DFT results

zhangpeishanite (BaFCl)
functional: DFT (PBEsol)
mh* (harmonic average over directions): 1.445 m_e

w-BN, applied [11-20]–[0001] shear of +2.25%
functional: revPBE
mh* (harmonic average over directions): 0.693 m_e
total energy per atom referenced to zero strain: 3.141 meV/atom
shear component of the stress tensor: 7.483 GPa

rock-salt NaCl [Fm-3m]
functional: DFT (PBE)
mh* (harmonic average over directions): 1.352 m_e

AlB7N8 [Cmm2], -1.5% [100] uniaxial strain
functional: GFN1-xTB (tight binding)
remark: doubtful
mh* (harmonic average over directions): 1.029 m_e